DFT results

Compound & Symmetry & Functional & Result \\
\hline
Pd₄CeSb₁₂ & Im3̄ & r2SCAN meta-GGA & maximum local magnetic moment 1.26 μ_B; spontaneous magnetization 0.04 T; magnitude of the spin polarisation P at the Fermi energy 2 % \\
AlCr3O6 & R3 & DFT (PBE) & mean atomic volume 9.5 Å^3/atom \\
Ca$_{3}$Zn$_{2}$Ga$_{2}$ & #71 & r2SCAN+rVV10 & mean atomic volume 23.5 Å^3/atom \\
Cd3CrTe4 & I-42m & r2SCAN meta-GGA & maximum local magnetic moment 3.70 μ_B; spontaneous magnetization 0.17 T; magnitude of the spin polarisation P at the Fermi energy 100 %; ferromagnetic stabilization energy relative to the lowest competing magnetic order 27 meV per magnetic atom \\